First-principles data

Mn2Ga3 in P-3m1, no. 164 by r²SCAN → nearest neighbours (Mn–Ga) 2.53 Å
Sr2Li2AsPO8 in Amm2, no. 38 by MACE-MPA-0 (machine-learned potential) → volume 14.1 Å³ per atom
CsRbNaAs in P63mc by r²SCAN+D3(BJ)-ATM → volume 37.3 Å³ per atom
YSn2S3Cl in Cm, no. 8 by HSE → calculated band gap 2.09 eV
CoCu8 in I4/mmm, no. 139 by PBEsol+DMFT at 600 K with a fixed double counting → magnetic ions' share of the states at the poorer edge of the gap by DMFT, taken as 0 if there is no gap or a wide band sets it 0.00 %
R-3m SrZrN2(10-14) on Pnma BaCu2S2(001) by r²SCAN+rVV10 with HSE06 band edges → valence offset (film less substrate) -0.81 eV, conduction offset (film less substrate) -1.70 eV
film of CuScS2(11-20) on hexagonal BN(0001) by r²SCAN+rVV10 with HSE06 band edges → valence offset (film less substrate) 1.80 eV, conduction offset (film less substrate) -1.86 eV
Sn(101) on LaNi2(110) by r²SCAN+rVV10 → work of separation 2.39 J/m², shortest distance across 2.52 Å, contact potential 1.71 eV
La3Cu3Ga in Cmcm, no. 63 by r²SCAN → elastic constant (C11) 95.2 GPa, elastic constant (C12) 54.6 GPa, elastic constant (C13) 47.2 GPa, elastic constant (C22) 75.9 GPa, elastic constant (C23) 47.6 GPa, elastic constant (C33) 82.7 GPa
BaNi2Pd3 in P6/mmm, no. 191 by r²SCAN → largest atomic moment 0.84 μB, magnetisation 0.23 T, size of the spin polarisation at Fermi level 77 %, lead of parallel spins over the best other order 6 meV per magnetic atom
Nd3UO6Cl3 in P63/m, no. 176 by r²SCAN → mean Bader charge (Nd) 2.24 e, mean Bader charge (U) 2.91 e, mean Bader charge (O) -1.23 e, mean Bader charge (Cl) -0.75 e
CsBa7Ta4Nb4O24 in P4mm, no. 99 by r²SCAN → bulk modulus 187 GPa
AlInP2(100) [zincblende (110)] on Ca3AsN(100) by r²SCAN+rVV10 → work of separation 1.41 J/m², shortest distance across 1.84 Å, interface dipole 3.99 eV
Li3Ho2YTe6 in C2/m by r²SCAN+rVV10 shifted to the HSE06 gap (remark: 4f levels left out) → calculated onset above band gap 1.26 eV, onset of direct absorption at 10 per μm 2.93 eV, direct absorption at 589 nm 0.00 per μm, efficiency of an ideal solar cell 0.5 μm thick by direct absorption 3.3 %
silicon(IV) sulfide in P21/c, no. 14, antisite Si on the S sublattice (SiS), Wyckoff position 4e (0.23, 0.61, 0.51), at the chemical potential limit most favorable to the defect by r²SCAN+rVV10 with HSE06 band edges (remark: further charges may be stable) → formation energy with Fermi level at valence band top (charge -2) 9.45 eV
Ge(001)/TiGe2(010) heterointerface with B atoms occupying Ge sites, impurity sheet density 1.24×10¹⁴ cm⁻² by HSE (remark: another sort of site lies lower; the contact is strongly strained; an idealized interface; the same calculation in r2SCAN failed its lab check) → energy relative to the main interface site (in place of Ge, in the interior of Ge) 1.00 eV, energy relative to the main interface site (in place of Ge, in the third atomic layer of Ge) 0.50 eV, energy relative to the main interface site (in place of Ge, in the first atomic layer of TiGe2) 0.00 eV, energy relative to the main interface site (in place of Ge, in the interior of TiGe2) 1.89 eV